{"formula": "amorphous Ta–O (28.6 at.% Ta and 71.4 at.% O)", "case": "fluorine at the oxygen position", "xc": "hybrid DFT (HSE06)", "remark": "this method missed its lab check; a learned potential made the glass", "SD of vertical charge transition level from E_VBM across defect sites (q: 0 → +1) [eV]": 0.21}
{"formula": "amorphous Si26Ag23Se51", "xc": "r²SCAN+rVV10", "remark": "a learned potential made the glass", "mass density (ρ) [g/cc]": 4.903, "elastic modulus [GPa]": 31.337, "average coordination number": 3.747, "mean bond distance [Å]": 2.526, "formation energy [eV/atom]": -0.235}
{"formula": "DyCu2Si2", "sg": "I4/mmm, #139", "xc": "DFT (r2SCAN)", "bulk modulus K [GPa]": 127}
{"formula": "CaY2O4", "sg": "Cmcm, #63", "case": "yttrium vacancy, under the most favorable growth conditions for the defect", "xc": "r²SCAN with HSE06 band edges", "remark": "further charges may be stable", "formation energy for E_F in the middle of the band gap [eV]": 1.49}
{"formula": "monoclinic Cu2SiS3", "xc": "DFT (r2SCAN)", "orientationally averaged static dielectric constant ε(0)": 9.7, "mean polar phonon frequency [meV]": 49, "mean energy of the phonon modes ⟨E_ph⟩ [meV]": 30}
{"formula": "HgBeSe2", "sg": "I-42d", "case": "interstitial Be", "xc": "DD-RSH-CAM", "remark": "further charges may be stable", "(+2/0) charge transition level above the VBM [eV]": 2.08, "(+2/0) charge transition level below the CBM [eV]": 0.09}
{"formula": "amorphous Nb0.53Ta0.39Ge0.08O2.46", "xc": "r²SCAN+rVV10", "remark": "a learned potential made the glass", "mass density (ρ) [g/cc]": 5.414, "elastic modulus [GPa]": 71.672, "average cation coordination": 5.465, "mean bond distance [Å]": 1.937, "formation energy [eV/atom]": -2.823}
{"formula": "RuGa2", "sg": "P4/mmm, #123", "xc": "r²SCAN+D3(BJ)", "average volume per atom [Å^3/atom]": 16}